With r2SCAN, we obtain for berlinite (AlO4P) (remark: signs depend on the cell's orientation) a second-harmonic generation coefficient d11 of 0.34 pm/V. With r2SCAN, we obtain for EuH2I2O2Sr (space group Cm, No. 8) a net magnetization of 0.88 μB/atom. With r2SCAN, we obtain for C2GdO4Ti4 (space group Cmcm, No. 63) a B0 of 220 GPa. With r2SCAN+U, we obtain for La2MgMnO6 (space group R-3) a u_rms of O along c at 298 K of 0.100 Å and an rms displacement of O perpendicular to c at 298 K of 0.088 Å.